- Fe5 Li5 O24 Si7 (space group P1): r2SCAN+U bulk over shear modulus 1.97, longitudinal sound speed 5.87 km/s, transverse sound speed 3.23 km/s, mean sound speed 3.60 km/s, Debye temperature 448 K, minimum lattice thermal conductivity 1.2 W/(m K)
- delafossite AgInO₂, substitutional Pm impurity at the Ag site (Pm(Ag)), atomic chemical potentials pinned by the products of host decomposition: r2SCAN with HSE06 band edges (remark: further charges may be stable) formation energy with Fermi level in mid gap 2.96 eV